First-principles data

Q: What does r²SCAN with HSE06 band edges give for tin-site antimony in stannite Cu₂MgSnS₄ (at the chemical potential limit most favorable to the defect)?
A: The formation energy with Fermi level at valence band top (charge +1) is 0.32 eV, the formation energy with Fermi level at valence band top (charge 0) is 1.10 eV and the formation energy with Fermi level at valence band top (charge -1) is 2.42 eV.

Q: What does r²SCAN+rVV10 with HSE06 band edges give for selenium-site sulfur in InSiSe₃ (space group C2/m, monoclinic) (Wyckoff 4i, x = 0.31, y = 0, z = 0.39, growth conditions giving the defect its lowest formation energy)?
A: The formation energy with Fermi level at valence band top (charge +2) is 0.15 eV and the formation energy with Fermi level at valence band top (charge 0) is 0.08 eV.

Task: estimate the r²SCAN with HSE06 band edges result for sulfur-site chlorine in MgS (space group R3m, rhombohedral) (3a site (0, 0, 0.53), most favorable growth conditions for the defect) (remark: further charges may be stable).
Answer: formation energy with Fermi level at valence band top (charge +1) -2.54 eV

Task: estimate the r²SCAN with HSE06 band edges result for an oxygen monovacancy in ordered K₁.₂₅Na₀.₇₅MoO₄ (space group P1, triclinic) (1a site (0.76, 0.05, 0.67), most favorable growth conditions for the defect) (remark: further charges may be stable).
Answer: formation energy with Fermi level at valence band top (charge +2) -6.08 eV, formation energy with Fermi level at valence band top (charge +1) -2.29 eV, formation energy with Fermi level at valence band top (charge 0) 1.48 eV and formation energy with Fermi level at valence band top (charge -1) 7.03 eV